Simulation summary

r2SCAN+rVV10 run on SnIBr in Pnma finished: unit cell volume = 410.2 Å³, number of formula units Z = 4
rev-vdW-DF2 run on KNaH2 in Fd-3m finished: cell volume V = 1148 Å³, number of formula units Z = 16
DFT-r2SCAN run on A15 Ti3Ir finished: unit cell volume = 124.7 Å³, number of atoms in the cell = 8
EAM (force field) run on FeCoPd in Imm2 finished: cell volume (6 atoms) = 75.99 Å³
DFT-r2SCAN run on Bi2FeS4 in Pnma finished: volume of the unit cell (28 atoms) = 640.6 Å³
DFT-PBEsol run on SnAl2 in P-3m1 finished: volume of the unit cell (Z = 1) = 61.37 Å³
r2SCAN+U run on VO2 in C2 finished: conventional cell volume = 274.1 Å³, number of atoms in the cell = 24
DFT-r2SCAN run on Ba3Co(CN)3 in P63/m finished: conventional cell volume = 411.4 Å³, number of formula units Z = 2, volume per atom = 20.57 Å³
DFT-r2SCAN run on YMoN3 in Cmcm finished: unit cell volume (Z = 4) = 270.8 Å³
DFT-r2SCAN run on Sc2InN in Cmcm finished: conventional cell volume (Z = 4) = 269.6 Å³
r2SCAN+U run on Li2FeO3 in C2/m finished: cell volume V = 193.9 Å³, number of formula units Z = 4, volume per atom = 8.080 Å³
r2SCAN+U run on Ni2TiO5 in P-1 finished: cell volume V = 171.5 Å³, number of atoms in the cell = 16
r2SCANh run on Ba8Sr8HfTi15O48 in Imm2 finished: unit cell volume = 1994 Å³, number of atoms in the cell = 160
DFT-HSE06 run on In2GeS in I-42d finished: volume of the unit cell = 445.9 Å³, number of atoms in the cell = 16
PET-OMAD-S (machine-learned potential) run on MgCd3Te4 in P-43m finished: unit cell volume = 272.2 Å³, number of formula units Z = 1
r2SCAN+D3(BJ) run on Hf4S2Se3Te3 in P3m1 finished: unit cell volume = 315.3 Å³, number of atoms in the cell = 12
PET-OMat-S (machine-learned potential) run on LiPt in P-6m2 finished: volume of the conventional unit cell (Z = 1) = 27.77 Å³
DFT-r2SCAN run on HfNbZn2 in P4/mmm finished: unit cell volume = 67.00 Å³, number of formula units Z = 1, volume per atom = 16.75 Å³
r2SCAN-L run on CaCdSi in Cmcm finished: cell volume V = 280.5 Å³, number of formula units Z = 4
CHGNet 0.3.0 (machine-learned potential) run on SbNbO4 in Cmmm finished: unit cell volume (12 atoms) = 166.7 Å³, volume per atom = 13.90 Å³
r2SCAN+U run on Cu2MgSiO5 in C2/m finished: unit cell volume = 408.6 Å³, number of formula units Z = 4
r2SCAN+rVV10 run on Fr2AgInI6 in Fm-3m finished: unit-cell volume (40 atoms) = 1648 Å³
DFT-r2SCAN run on LiLa2TaO6 in P21/c finished: cell volume = 258.6 Å³, number of formula units Z = 2
DFT-r2SCAN run on La3Pt4 in Immm finished: unit cell volume (Z = 2) = 341.7 Å³